Within r2SCAN, AgRhS$_2$ in R3m is found to have an average partial charge on silver by Bader partitioning of 0.43 e, an average partial charge on rhodium by Bader partitioning of 0.62 e and an average partial charge on sulfur by Bader partitioning of -0.52 e.

Within r2SCAN+SOC, La$_2$Mn$_2$O$_3$Se$_2$ in I4/mmm is found to have a magnetocrystalline anisotropy constant of 0.085 MJ/m³ and an anisotropy energy E$_{ani}$ of 0.043 meV per magnetic atom.

Ti$_4$CoNi in F$\bar{4}$3m was studied in r2SCAN, where its partial DOS of Ti 3d states at E$_F$ per eV and Ti atom equals 0.88, its partial DOS of Co 3d states at E$_F$ per eV and Co atom equals 0.33 and its partial DOS of Ni 3d states at E$_F$ per eV and Ni atom equals 0.50.

Ag$_6$Cu$_2$Zn in Fmmm was studied in PBEsol, where its average DOS within approximately ±0.2 eV of the Fermi level equals 0.285 states/eV per atom.